Na3CeZr2S6 (space group C2/m)
functional: r²SCAN
formation energy: -1.82 eV/atom

FeMo2O8Tl (space group P-3, no. 147)
functional: r²SCAN+U
formation energy: -1.79 eV/atom